Calculated properties

We ran r2SCAN+U on Na23Tb3Mn10O36 (space group P1, No. 1) and found that its enthalpy of formation is -2.1 eV/atom. When a nanosheet of RuFeCl6 (space group R3, No. 146) (2L) is calculated with rev-vdW-DF2 (remark: doubtful), the cleaving energy is 0.3 J/m².